DFT results

ZrS2 (space group R-3m), hafnium atom occupying a zirconium lattice site, under the most favorable growth conditions for the defect by r²SCAN+rVV10 with HSE06 band edges => defect formation energy of the +2 charge state for E_F at the valence band edge 0.87 eV, defect formation energy of the 0 charge state for E_F at the valence band edge 0.00 eV
Mg6Se5O (space group P31m) by HSE (remark: doubtful) => harmonic average of the effective mass of holes over crystal directions 0.644 m₀
Cs2EuP2O7 (space group C2/c) by r²SCAN => density-of-states mass of conduction electrons 0.30 m₀, electron effective density of states (Nc) at 300 K 4.2e+18 per cm³, energy difference from the first conduction band to the next with the same spin 0.71 eV, energy separation to the opposite-spin conduction band minimum 0.18 eV, effective hole mass for density of states calculations 36 m₀, VB effective density of states at 300 K 5.4e+21 per cm³
CaGeP (space group P21/m) by r²SCAN => magnetic moment 0.00 μ_B/atom
halite (NaCl) by MS2 (remark: doubtful: it includes the strain energy of another functional's geometry) => formation enthalpy -1.93 eV per atom; vs observed: formation enthalpy = -411 kJ/mol (298 K, bomb calorimetry)
ZrPt4Al3 (space group R-3m) by r²SCAN => real relative permittivity (n² − k²) at 633 nm -4.9, imaginary part of the dielectric function at 633 nm 17
Sr3V2S8 (space group R-3m) by HSE => calculated minimum direct energy gap 2.10 eV, calculated SOC-corrected band gap 1.84 eV
PtGa2V2Te7 (space group P3m1), (0001) surface, another cut by r²SCAN+D4 => surface formation energy 0.15 J m⁻²